DFT results

Crystal & Method & Grain boundary segregation free energy [eV] & Most negative segregation energy [eV] & Solute misfit volume [Å^3] \\
\hline
Tl in Rh at 500 K & r2SCAN & -0.795 & -1.139 & 7.262 \\
Ru alloyed with S (T = 650 K) & r2SCAN & -1.579 & -1.992 & 1.286 \\
Cu alloyed with W (T = 400 K) & r2SCAN & -0.379 & -0.516 & 5.81 \\
Cu alloyed with O (T = 600 K) & r2SCAN & -0.838 & -1.21 & 11.5 \\
Al alloyed with Pb (T = 600 K) & r2SCAN & -0.942 & -1.32 & 16.9 \\